Computed values

crystal & space group & theory & remark & magnetic moment [μB/atom] \\
\hline
Cs2LiMnS4 & Fddd & r2SCAN+rVV10 & - & 0.00 \\
MnPt₇ & R-3m, rhombohedral & LDA & - & 0.00 \\
Ca₂YZn & P4mm, tetragonal & r2SCAN & - & 0.22 \\
Fe₂BP₃O₁₂ & P6₃/m, hexagonal & vdW-DF3-opt2 & in its own antiferromagnetic order & 0.00 \\
CuMn₂Se₄ & C2/m, monoclinic & PBEsol & - & 0.85 \\
CoNiSi₄ & R-3m, rhombohedral & r2SCAN & - & 0.00 \\
CaNi₅O₁₀ & C2/m, monoclinic & r2SCAN & - & 0.00 \\
Ag₄ZnF₇ & C2/m, monoclinic & r2SCAN & - & 0.08 \\
Zn₃Ga₄Al₃Ge₃N₁₃ & P2₁, monoclinic & r2SCAN & - & 0.00 \\
BaB2O4 & R-3 & r2SCAN & - & 0.00 \\
Ni₄CuAl & P-1, triclinic & r2SCAN & - & 0.18 \\
HfZrCo4Si2 & P3m1 & r2SCAN & - & 0.00 \\